Computed values

DFT-r2SCAN gives RbLiHfS3 (Cmcm, #63) a modulus of rigidity (G) of 28.0 GPa, a Young modulus of 67.7 GPa, a Poisson's ratio of 0.21, a ρ_calc of 4.45 g/cm^3, a bulk modulus B of 35.2 GPa and a universal anisotropy index A^U of 1.4.
r2SCAN + SOC gives Y4AgBiS8 (R3m, #160) a valence-band spin-splitting energy of 6 meV, a conduction-band spin splitting of 43 meV and a conduction-band spin-splitting coefficient α of 0.57 eV Å.
DFT-r2SCAN predicts that RbAgC2 (P4/mmm) has an occupation n_4p per Rb atom of 6.0, an occupied Rb 4p band center relative to the valence band maximum of -9.71 eV, an occupation n_4d per Ag atom of 9.7, an occupied Ag 4d band center relative to the valence band maximum of -2.77 eV, an occupation n_2p per C atom of 3.3 and an occupied C 2p band center relative to the valence band maximum of -2.05 eV.
DFT-r2SCAN predicts that CuP2O6 (C2/c, #15) has a ΔE to next VB (same spin) of 0.09 eV.
WC gives CdGa2 (I4/mmm, #139) a volume of 19.1 A^3/atom.
r2SCAN+rVV10 with HSE06 band edges gives CaFI on WSTe a conduction-band offset (top layer minus the bottom layer) of 1.15 eV.
DFT-HSE06 gives Co2PdPt5 (I4/mmm, #139) (remark: without LO-TO splitting) an ω_max(Γ) of 232 cm-1.
DFT-r2SCAN predicts that Y2PtCu (Pmc21, #26) has a density of states at the Fermi level of 0.59 per eV per atom.